Task: estimate the r²SCAN+rVV10 result for OsAg₃Cl₈ (C222, orthorhombic).
Answer: energy above the convex hull 39 meV/atom, cohesive energy 3.04 eV atom⁻¹, theoretical density 4.48 g/cm³ and formation energy per atom including spin-orbit coupling -0.657 eV atom⁻¹

Task: estimate the PBEsol0 result for substitutional Cs on the Rb site in Bi₂Au₃Na₂Rb (R3̄m, rhombohedral) (1 of 4 replaced) (remark: doubtful).
Answer: theoretical width of the largest electronic gap close to EF 1.187 eV and theoretical gap between the highest occupied and lowest unoccupied levels 1.187 eV

Task: estimate the r²SCAN+rVV10 shifted to the HSE06 gap result for calcium sulfhydrate (Ca(SH)₂) (P3̄m1, trigonal).
Answer: static refractive index n(0) 1.86, high-frequency dielectric constant 3.44, refractive index n (λ = 589 nm) 1.90, double refraction at long wavelengths 0.001, birefringence Δn at 589 nm 0.010 and Abbe coefficient 27

Task: estimate the r2SCAN meta-GGA result for Pd₄Ni (R3̄m, rhombohedral).
Answer: hyperbolic window width 0.00 eV and average interband contribution to Im(ε) in the 800–2500 nm range 51

Q: What does HSE06 hybrid DFT give for MoPaBiO₆ (P3̄1c, trigonal)?
A: The theoretical minimum vertical gap between the valence and conduction bands is 1.61 eV.

Q: What does r2SCAN meta-GGA give for Ga₂Nb₄CN (P3̄m1, trigonal)?
A: The ρλ figure of merit along the worst transport axis is 81.6 ×10⁻¹⁶ Ω m².

Q: What does DFT (PBEsol) give for yttrium oxyselenide (Y₂O₂Se) (P3̄m1, trigonal) (uniaxial [112̄0] strain of -2%)?
A: The lowest zone-center optical phonon frequency (negative if imaginary) is 138.3 cm⁻¹, the Tr(κL)/3 at 300 K is 15.56 W/m·K, the lattice thermal conductivity perpendicular to the c axis at 300 K is 16.29 W/m·K, the lattice thermal conductivity in the c direction at 300 K is 14.12 W/m·K and the average lattice thermal conductivity of the isotopically pure crystal at 300 K is 16.24 W/m·K.

Task: estimate the r²SCAN+rVV10 result for amorphous 41.8Al₂O₃-44SrO-14.2SiO₂ (mol%) (remark: a learned potential made the glass).
Answer: mass per unit volume 3.40 g/cm³

Task: estimate the r²SCAN+U result for Mn₂KFr₂F₇ (I4/mmm, tetragonal).
Answer: VB1–VB2 splitting in the spin channel of the VBM 0.00 eV

Task: estimate the r²SCAN with HSE06 band edges result for Ti on the Pb site in Ti₂PbO₆ (C2/m, monoclinic) (remark: further charges may be stable).
Answer: no-phonon line energy for electron trapping by the defect in charge state +1 1.30 eV and classical nonradiative multiphonon (NMP) barrier for electron capture in charge state +1 0.00 eV

Q: What does r2SCAN meta-GGA give for SnNi₂LaSb (P4/nmm, tetragonal)?
A: The Fermi-level DOS projected onto La 5d orbitals (per eV per La atom) is 0.74, the Fermi-level DOS projected onto La 4f orbitals (per eV per La atom) is 0.11, the Fermi-level DOS projected onto Ni 3d orbitals (per eV per Ni atom) is 0.72, the Fermi-level DOS projected onto Sn 5s orbitals (per eV per Sn atom) is 0.041, the Fermi-level DOS projected onto Sn 5p orbitals (per eV per Sn atom) is 0.48 and the Fermi-level DOS projected onto Sb 5s orbitals (per eV per Sb atom) is 0.095.

Q: What does r²SCAN+U give for KPuO₅C (P6₃/mmc, hexagonal)?
A: The Vzz(K) is 0.33 ×10²¹ V/m², the asymmetry parameter of the electric field gradient at K is 0.00, the size of the K NMR quadrupolar coupling CQ is 0.484 MHz, the highest-frequency K NQR line is 0.242 MHz, the Vzz(C) is 2.89 ×10²¹ V/m² and the asymmetry parameter of the electric field gradient at C is 0.00.